Q: What does r²SCAN+D3(BJ) give for a freestanding sheet of As1 Ga1 Si1 Te1 (two layers, turned 180°, Te over As)?
A: The binding energy per unit area between the two layers is 0.170 J m⁻².

Q: What does BEEF-vdW give for a freestanding sheet of zinc tin trioxide (two layers, parallel, O over O)?
A: The binding energy per unit area between the two layers is 0.147 J m⁻².

Q: What does r²SCAN+D4 give for a freestanding sheet of silicon(IV) sulfide (two layers, parallel, S over a deeper S)?
A: The binding energy per unit area between the two layers is 0.240 J m⁻².